In2BiSe (P21/c); r2SCAN+rVV10; ΔE<sub>f</sub> -0.20 eV per atom